DFT results

| formula | symmetry | system | functional | remark | result |
|---|---|---|---|---|---|
| ordered In0.25Al0.75Te | P6_3mc | hole-type charge carriers | r²SCAN+SOC | The undoped crystal's own electrons and holes change the coefficient by 10 μV/K or more up to 10¹⁸ per cm³ at 900 K, and the second set's often at heavier doping and lower temperature too. Those values hang on the gap, and on giving electrons and holes the same relaxation time. r2SCAN usually makes a gap too narrow. HSE06 gives these bands a gap of 1.27 eV | absolute Seebeck coefficient S(T = 600 K) at doping level N = 1e+18 cm⁻³ 492 μV K⁻¹; absolute Seebeck coefficient S(T = 600 K) at doping level N = 1e+19 cm⁻³ 294 μV K⁻¹; absolute Seebeck coefficient S(T = 600 K) at doping level N = 1e+21 cm⁻³ 25 μV K⁻¹ |
| Sr2YAsO6 | R-3 | - | DFT-r2SCAN | - | As–O nearest-neighbor distance 1.84 Å; Y–O nearest-neighbor distance 2.20 Å; Sr–O nearest-neighbor distance 2.61 Å |
| MgTe8 | C2 | temperature: 600, bands: hse06, carriers: holes, doping: 19 | strained cells' levels (r²SCAN, without spin-orbit coupling) | - | deformation potential constant for holes 2.1 eV |
| cesium palladium telluride (CsPd2Te3) | P-3m1 | - | r²SCAN+rVV10 | - | effective mass of electrons 0.44 m_0 |
| HfH2S | R3m | at T = 300 K | DFT-r2SCAN | - | lattice component of thermal conductivity (κ_l) 31 W/mK; κ_lat without phonon-isotope scattering 32 W/mK; lattice thermal conductivity κ_L for 100 nm grains 15 W/mK; lattice thermal diffusivity (D_lat) 15 mm²/s; volumetric specific heat at constant volume 2.05 MJ/(m³ K); heat-capacity-weighted mean anharmonic linewidth relative to frequency (%) 1.1 |
| Hf8Co3Pd intermetallic | C222 | - | DFT-r2SCAN | - | spin contribution to the total magnetic moment with SOC 0.77 μB per formula unit |
| K2Sn(BO3)2 | R-3m | - | DFT-r2SCAN | - | B–O nearest-neighbor distance 1.38 Å; Sn–O nearest-neighbor distance 2.05 Å; K–O nearest-neighbor distance 2.78 Å |
| As2Se3 | P-3m1 | - | r²SCAN+rVV10 | - | electron density-of-states effective mass 0.34 m_0; 300 K effective density of conduction-band states N_C 5e+18 per cm³; energy difference between the first and second conduction bands 0.32 eV; m_h 0.47 m_0; hole density-of-states effective mass 2.0 m_0; effective density of states at the valence band edge at 300 K 7.3e+19 per cm³ |